Computed values

LDA gives GaB₄As₃PSb (P1) a m_h* (harmonic average over directions) of 0.229 m_0. r2SCAN gives LaRh2B2 (I4/mmm) a principal EFG component V_zz at the La site of -20.2 ×10²¹ V/m², an asymmetry parameter of the electric field gradient at La of 0.00, an unsigned quadrupole coupling constant (QCC) of La of 101 MHz, a highest nuclear quadrupole resonance frequency of lanthanum of 21.6 MHz, a principal EFG component V_zz at the Rh site of 8.15 ×10²¹ V/m² and an asymmetry parameter of the electric field gradient at Rh of 0.00.